Computed values

NaInI4 (I-4) | DFT (LDA) (remark: doubtful: it relaxed to a cell whose proportions differ from the given one's by over 8%) | unit cell volume: 495.5 Å³ | number of atoms in the cell: 12
V3NbO8 (P2/m, #10) | r2SCAN+U | unit cell volume (Z = 1): 126.1 Å³
Bi3PbBa4O12 (C2/m, #12) | DFT (r2SCAN) | unit-cell volume (40 atoms): 655.2 Å³
Sn2Ge3SeTe4 (Imm2, #44) | PET-OMat-S (machine-learned potential) | volume of the conventional unit cell: 589.0 Å³ | number of atoms in the cell: 20 | volume per atom: 29.45 Å³
RhInF6 (R-3, #148) | rev-vdW-DF2 | unit cell volume (hexagonal axes, 24 atoms): 311.3 Å³
Nb3S2 (I4/mmm, #139) | vdW-DF2 | unit cell volume (Z = 2): 197.1 Å³
Zn2Au2YCa (C2/m, #12) | DFT (r2SCAN) | conventional cell volume: 257.4 Å³ | number of formula units Z: 2
LuOI (P4/nmm) | LDA+U | volume of the unit cell (Z = 2): 128.1 Å³
PbGaLa (P63/mmc, #194) | DFT-PBEsol | conventional cell volume: 160.3 Å³ | number of atoms in the cell: 6
AuZnLiO2 (R3m, #160) | r2SCAN+rVV10 | volume of the conventional unit cell (hexagonal axes, 15 atoms): 184.7 Å³ | volume per atom: 12.31 Å³
Mo3WS5Se3 (Pm, #6) | r2SCAN+rVV10 | unit-cell volume: 229.7 Å³ | number of formula units Z: 1
GeO2 (Fddd) | PET-OMAD-S+D3(BJ) (machine-learned potential) | cell volume (Z = 16): 786.4 Å³